Simulation summary

Task: estimate the DFT (r2SCAN) result for In3Sn2 (space group Immm).
Answer: bare Drude plasma energy 9.70 eV, minimum Drude plasma frequency over polarization directions 9.41 eV, lowest plasmon energy 12.10 eV, plasmonic quality factor −ε1/ε2 at 633 nm 1.5, solar-weighted absorptance of an optically thick sample 13 % and light transmittance τv of a 10 nm layer 11 %

Q: What does DFT-PBEsol give for MnGe (space group No. 191)?
A: The λep (minority spin) is 0.30 and the transport EPC parameter in the minority spin channel is 0.33.

Q: What does DFT (r2SCAN) give for ScIrZn₂ (space group No. 59)?
A: The elastic tensor component C44 is 39.6 GPa, the elastic tensor component C55 is 25.7 GPa and the elastic tensor component C66 is 29.2 GPa.

Q: What does DFT (r2SCAN) give for Hf₂NbFe₈Al (space group No. 160)?
A: The (ρλ)_max (worst transport axis) is 17.0 ×10⁻¹⁶ Ω m² and the degree of transport spin polarisation is 9 %.

Q: What does DFT (r2SCAN) give for HfRhAu2 (space group P4/nmm)?
A: The bulk modulus B is 178 GPa.

Q: What does r2SCAN+rVV10 give for PbS (space group P63/m)?
A: The principal component of the electric field gradient at the lead site is -22.2 ×10²¹ V/m², the asymmetry parameter of the electric field gradient at Pb is 0.19, the principal component of the electric field gradient at the sulfur site is 5.59 ×10²¹ V/m², the asymmetry parameter of the electric field gradient at S is 0.79, the magnitude of e²qQ/h at the S site is 9.38 MHz and the highest nuclear quadrupole resonance frequency of sulfur is 5.16 MHz.

Task: estimate the hybrid DFT (HSE06) result for LiHg2AlSe4 (space group I-4) (remark: doubtful: it includes the strain energy of another functional's geometry).
Answer: formation enthalpy -0.77 eV atom⁻¹

Task: estimate the DFT (r2SCAN) result for Lu₃Co₁₁B₄ (space group No. 191).
Answer: 5d-projected electron count per Lu site in the occupied bands 2.3, band center ε_5d − EF of occupied Lu states -3.02 eV, 4f-projected electron count per Lu site in the occupied bands 14, band center ε_4f − EF of occupied Lu states -4.38 eV, 3d-projected electron count per Co site in the occupied bands 7.8 and band center ε_3d − EF of occupied Co states -2.54 eV

Task: estimate the r2SCAN+rVV10 with HSE06 band edges result for HfRu (110) on Bi₂In₄S₉ (001) (remark: this method failed a lab check: a barrier's change between two metals on one substrate).
Answer: φBp 1.95 eV

Q: What does DFT-PBEsol give for RuCuGa₂ (space group No. 123)?
A: The lowest zone-center optical phonon frequency (negative if imaginary) is 72.48 cm-1.

Task: estimate the DFT-PBEsol result for Al3GaC2O2 (space group Fmm2).
Answer: bulk modulus B 147 GPa

Task: estimate the DFT-PBEsol result for Hg4Te3Se (space group P-43m).
Answer: aggregate shear-wave velocity VS 1.298 km/s and Debye temperature derived from elastic moduli 135.7 K

Task: estimate the r2SCAN+SOC result for Sr₃TeS₂ (space group No. 164).
Answer: thermopower S (undoped, a direction, 900 K) -307 μV K⁻¹ and thermoelectric power of the undoped crystal parallel to the c axis at 900 K -1108 μV K⁻¹

Task: estimate the r2SCAN+SOC result for holes in BaNpO4(OH)·H2O (space group P-1) (remark: The undoped crystal's own electrons and holes change the coefficient by 10 μV/K or more up to 10¹⁸ per cm³ at 900 K, and the second set's often at heavier doping and lower temperature too. Those values hang on the gap, and on giving electrons and holes the same relaxation time. r2SCAN usually makes a gap too narrow. HSE06 gives these bands a gap of 3.18 eV; The holes are so heavy that they may hop rather than move in bands, which the calculation assumes).
Answer: thermopower at 300 K for a doping level of 1e+18 cm⁻³ 669 μV K⁻¹, thermopower at 300 K for a doping level of 1e+19 cm⁻³ 471 μV K⁻¹, thermopower at 300 K for a doping level of 1e+20 cm⁻³ 276 μV K⁻¹ and thermopower at 300 K for a doping level of 1e+21 cm⁻³ 95 μV K⁻¹

Task: estimate the hybrid DFT (HSE06) result for BaTe₄O₉ (space group No. 15).
Answer: optical permittivity ε_opt 3.89, optical refractive index 1.97, Δn 0.180, sub-bandgap reflectance 0.107 and electronic polarisability 28.1 Å³ per formula unit

Task: estimate the HSE06+SOC result for Ca₅As₄ (space group No. 64).
Answer: undoped thermopower S at 600 K with relaxation time inversely proportional to the DOS 577 μV K⁻¹ and undoped thermopower S at 900 K with relaxation time inversely proportional to the DOS 333 μV K⁻¹

Q: What does r2SCAN+U give for Ba₂CaCeGd₂Cu₂Ti₂O₁₄ (space group No. 99)?
A: The energy above the convex hull is 21 meV atom⁻¹ and the density ρ is 6.52 g/cc.

Task: estimate the hybrid DFT (HSE06) result for C₃H₁₀ClNO₃ (space group No. 19).
Answer: calculated direct gap Eg^dir 6.86 eV and calculated band gap with SOC 6.82 eV

Q: What does r2SCAN+rVV10 with HSE06 band edges give for Co_{Cd} in ordered Hg₀.₅Cd₀.₅S (space group No. 33) (Δμ at the growth limit of lowest defect ΔHf)?
A: The E_f(q = +3, EF = E_VBM) is 0.69 eV, the E_f(q = +2, EF = E_VBM) is 0.28 eV, the E_f(q = +1, EF = E_VBM) is 0.12 eV, the E_f(q = 0, EF = E_VBM) is 0.25 eV and the E_f(q = -1, EF = E_VBM) is 2.22 eV.

Task: estimate the r2SCAN+rVV10 result for a (010)-oriented surface of Rb₂AgNbS₄ (space group No. 70) (terminated by 2 S, with Rb₂AgNb beneath).
Answer: outward relaxation of surface S atoms relative to the slab center -0.22 Å

Q: What does r2SCAN+SOC give for CsBaNbSe₄ (space group No. 11)?
A: The VB spin splitting is 0.00 meV, the valence-band spin-splitting coefficient α is 0.00 eV Å, the spin splitting of the conduction band is 0.00 meV and the CB spin-splitting coefficient α is 0.00 eV Å.

Q: What does DFT (LDA) give for ZnHgSn2P3Sb (space group P1) (remark: doubtful: the gap is so narrow that the bands may be crossed or inverted)?
A: The calculated smallest valence-to-conduction band gap at the same k-point is 0.094 eV.

Q: What does r2SCAN+U give for NiTiMoO₆ (space group No. 102)?
A: The magnetic moment is 0.00 μB/atom.

Q: What does hybrid DFT (HSE06) give for MoSCl (space group No. 216)?
A: The calculated band-gap energy is 1.83 eV.